First-principles data

Compound & Symmetry & System & Method & Remark & Result \\
\hline
monoclinic Ca5ZnO6 & C2/m & chlorine dopant on an oxygen site (ClO), 8j site at (0.24, 0.34, 0.75), most favorable growth conditions for the defect & r2SCAN with HSE06 band edges & further charges may be stable & formation energy at the VBM for charge state -1 8.59 eV \\
rhombohedral LaOF & - & hydrogen interstitial defect (H_{i}), growth conditions most conducive to defect formation & r2SCAN with HSE06 band edges & - & formation energy at the VBM for charge state +1 -1.66 eV; formation energy at the VBM for charge state -1 4.97 eV \\
Al2Se3 & Cc & Se on Al's site, site 4a at 0.03 0.25 0.5, in the growth that favours it most & r2SCAN+rVV10 with HSE06 band edges & - & formation energy at the VBM for charge state +3 0.62 eV; formation energy at the VBM for charge state +1 0.78 eV; formation energy at the VBM for charge state 0 1.31 eV; formation energy at the VBM for charge state -1 2.35 eV; formation energy at the VBM for charge state -2 4.37 eV; formation energy at the VBM for charge state -3 6.68 eV \\
orthorhombic TlLaGeSe4 & Pbca & germanium on the lanthanum site (GeLa), growth conditions most conducive to defect formation & r2SCAN+rVV10 with HSE06 band edges & further charges may be stable & formation energy at the VBM for charge state +1 1.01 eV; formation energy at the VBM for charge state -1 1.52 eV \\
monoclinic ordered In1.75Ga0.25O3 & C2/c & vacancy on the gallium sublattice (VGa), growth conditions most conducive to defect formation & r2SCAN with HSE06 band edges & - & formation energy at the VBM for charge state +2 4.01 eV; formation energy at the VBM for charge state +1 4.81 eV; formation energy at the VBM for charge state 0 6.38 eV; formation energy at the VBM for charge state -3 11.35 eV \\
orthorhombic BaZnSnS4 & Fdd2 & aluminum dopant on a zinc site (AlZn), 16b (0.11 0.12 0.75), allowed μi giving the lowest defect E_form & r2SCAN+rVV10 with HSE06 band edges & further charges may be stable & formation energy at the VBM for charge state +1 -1.52 eV \\
monoclinic Y4GeTe4 & C2/m & native germanium interstitial (Ge_{i}), growth conditions most conducive to defect formation & r2SCAN+rVV10 with HSE06 band edges & further charges may be stable & formation energy at the VBM for charge state +2 0.83 eV; formation energy at the VBM for charge state +1 0.97 eV; formation energy at the VBM for charge state 0 1.14 eV \\
monoclinic Y5ScN6 & C2/m & native scandium interstitial (Sc_{i}), growth conditions most conducive to defect formation & r2SCAN with HSE06 band edges & further charges may be stable & formation energy at the VBM for charge state +1 2.62 eV; formation energy at the VBM for charge state 0 3.68 eV \\